DFT results

Compound, Space group, Theory, Remark, Total magnetic moment [μB/formula unit]
N4O2Zr9, No. 165, DFT-r2SCAN, -, 0.00
Sr10Co4N9 (strontium cobalt nitride), No. 85, DFT-r2SCAN, the magnetic order is undecided, 2.10
CrO6SbTi, No. 102, DFT-r2SCAN, -, 0.00
TmIr3B2 (thulium iridium boride), No. 191, DFT-r2SCAN, 4f moments left out, 0.00
N2O7Ti, No. 43, r2SCAN+U+rVV10, -, 0.00
Rb3Nb8O12, I4/mmm, DFT-PBEsol, -, 0.00
cubic BH4Rb, No. 216, DFT-r2SCAN, -, 0.00
BiMn2SnO6 (bismuth manganese tin oxide), No. 1, r2SCAN+U, -, 0.00
Co2NiAl2, R3m, DFT-HSE06, another spin order may be lower, 3.84
intermetallic GdPt2In, No. 194, DFT-PBEsol, -, 7.13
LiVN2 (lithium vanadium nitride), No. 33, DFT-r2SCAN, -, 0.00
Br2NiPtS2, No. 166, r2SCAN+rVV10, the magnetic order is undecided, 2.00